DFT results

MgTeO₄ (I-4)
functional: HISS
unit cell volume: 278.9 Å³
number of formula units Z: 2
volume per atom: 23.24 Å³

InAl₃O₆ (R-3)
functional: r²SCAN+D3(BJ)-ATM
unit-cell volume (hexagonal axes): 567.1 Å³
number of formula units Z: 6
volume per atom: 9.452 Å³

AgAuCl4 (C2/c)
functional: r²SCAN+D4
unit-cell volume: 589.2 Å³
number of atoms in the cell: 24

LaPtAg (Cmcm)
functional: r2SCAN
unit cell volume: 280.9 Å³
number of formula units Z: 4

Sc₂GaC (P6₃/mmc)
functional: r2SCAN
volume of the conventional unit cell: 138.0 Å³
number of atoms in the cell: 8

CsAs₃O₆ (P1)
functional: HSE06
unit-cell volume (20 atoms): 524.6 Å³

sphalerite (ZnS)
functional: PBE
conventional cell volume: 161.8 Å³
number of formula units Z: 4

PbSn₄Te₅ (C2/m)
functional: PET-MAD-S 1.6 (machine-learned potential)
volume of the unit cell: 662.0 Å³
number of atoms in the cell: 20

Pr₂MgGe₂ (P4/mbm)
functional: r2SCAN
unit cell volume (10 atoms): 250.0 Å³

BaSr3Zn2As2Sb2 (Pm)
functional: PBEsol
unit-cell volume (10 atoms): 307.9 Å³

BaSrTi₂O₆ (Imm2)
functional: PBE
unit cell volume (20 atoms): 258.6 Å³

Ge₇Si (P3m1)
functional: PET-OMAD-S (machine-learned potential)
unit cell volume: 178.9 Å³
number of atoms in the cell: 8